First-principles data

Formula; Space group; Theory; Result
silver gallium selenide (AgGa2Se4); P-42m, tetragonal; r2SCAN+rVV10; "plasma frequency 2.69 eV; rms Fermi velocity 3.77 ×10⁵ m/s; resistivity times mean free path 26.9 ×10⁻¹⁶ Ω m²; lowest plasma frequency 1.07 eV; highest plasma frequency 3.20 eV; resistivity times mean free path along best axis 19.6 ×10⁻¹⁶ Ω m²"
intermetallic MnIrGa; Pnma, orthorhombic; DFT-r2SCAN; "plasma frequency 2.32 eV; rms Fermi velocity 2.94 ×10⁵ m/s; resistivity times mean free path 28.9 ×10⁻¹⁶ Ω m²; lowest plasma frequency 1.70 eV; highest plasma frequency 3.20 eV; resistivity times mean free path along best axis 16.4 ×10⁻¹⁶ Ω m²"
intermetallic Sc4Pd5Cu; P4/mmm, tetragonal; DFT-r2SCAN; "plasma frequency 5.50 eV; rms Fermi velocity 6.03 ×10⁵ m/s; resistivity times mean free path 10.2 ×10⁻¹⁶ Ω m²; lowest plasma frequency 5.41 eV; highest plasma frequency 5.54 eV; resistivity times mean free path along best axis 9.89 ×10⁻¹⁶ Ω m²"
Ti5Ge3C; P63/mcm, hexagonal; DFT-r2SCAN; "plasma frequency 2.64 eV; rms Fermi velocity 2.50 ×10⁵ m/s; resistivity times mean free path 18.7 ×10⁻¹⁶ Ω m²; lowest plasma frequency 2.28 eV; highest plasma frequency 3.23 eV; resistivity times mean free path along best axis 12.6 ×10⁻¹⁶ Ω m²"
Hf2Co12Si7; P-6; DFT-r2SCAN; "plasma frequency 1.80 eV; rms Fermi velocity 1.63 ×10⁵ m/s; resistivity times mean free path 26.8 ×10⁻¹⁶ Ω m²; lowest plasma frequency 1.30 eV; highest plasma frequency 2.51 eV; resistivity times mean free path along best axis 14.4 ×10⁻¹⁶ Ω m²"
intermetallic Zr2Ti3Ir; P63/mmc, hexagonal; DFT-r2SCAN; "plasma frequency 2.46 eV; rms Fermi velocity 2.09 ×10⁵ m/s; resistivity times mean free path 19.0 ×10⁻¹⁶ Ω m²; lowest plasma frequency 2.42 eV; highest plasma frequency 2.54 eV; resistivity times mean free path along best axis 18.9 ×10⁻¹⁶ Ω m²"
intermetallic Y3MnGa3; C2/m, monoclinic; DFT-r2SCAN; "plasma frequency 2.13 eV; rms Fermi velocity 2.95 ×10⁵ m/s; resistivity times mean free path 34.8 ×10⁻¹⁶ Ω m²; lowest plasma frequency 1.35 eV; highest plasma frequency 2.79 eV; resistivity times mean free path along best axis 21.0 ×10⁻¹⁶ Ω m²"
intermetallic Pd3AuAl4; R3, rhombohedral; DFT-r2SCAN; "plasma frequency 4.82 eV; rms Fermi velocity 8.57 ×10⁵ m/s; resistivity times mean free path 19.0 ×10⁻¹⁶ Ω m²; lowest plasma frequency 4.71 eV; highest plasma frequency 4.88 eV; resistivity times mean free path along best axis 18.7 ×10⁻¹⁶ Ω m²"
intermetallic Nb2PdPt9; P4/mmm, tetragonal; DFT-r2SCAN; "plasma frequency 3.49 eV; rms Fermi velocity 3.60 ×10⁵ m/s; resistivity times mean free path 17.0 ×10⁻¹⁶ Ω m²; lowest plasma frequency 2.32 eV; highest plasma frequency 3.95 eV; resistivity times mean free path along best axis 13.9 ×10⁻¹⁶ Ω m²"
HfZrSi2; Pmc21; DFT-r2SCAN; "plasma frequency 2.80 eV; rms Fermi velocity 5.05 ×10⁵ m/s; resistivity times mean free path 32.8 ×10⁻¹⁶ Ω m²; lowest plasma frequency 2.76 eV; highest plasma frequency 2.83 eV; resistivity times mean free path along best axis 31.3 ×10⁻¹⁶ Ω m²"
Ca4Pt; Cmce; r2SCAN+rVV10; "plasma frequency 2.55 eV; rms Fermi velocity 3.84 ×10⁵ m/s; resistivity times mean free path 30.9 ×10⁻¹⁶ Ω m²; lowest plasma frequency 2.45 eV; highest plasma frequency 2.66 eV; resistivity times mean free path along best axis 28.3 ×10⁻¹⁶ Ω m²"
MgPtZn4; F-43m; DFT-r2SCAN; "plasma frequency 2.11 eV; rms Fermi velocity 5.11 ×10⁵ m/s; resistivity times mean free path 62.9 ×10⁻¹⁶ Ω m²"